Calculated properties

WSeS [P-3m1], (0001) surface; band alignment (HSE06, as a correction to r2SCAN+rVV10) (remark: about 0.7 eV more on a face of like energy); margin for making hydrogen at pH 7 by HSE06: -0.24 eV